compound	space group	functional	unit cell dimension a [angstrom]	length of lattice vector c [angstrom]	ρ [g/cm3]	average distance from each atom to its closest neighbor [angstrom]	minimum first-shell distance around S [angstrom]	longest S bond length in the first coordination shell [angstrom]
rhombohedral ordered ZnS0.75Te0.25	R3m	HSE06	3.965	38.92	4.563	2.378	2.328	2.399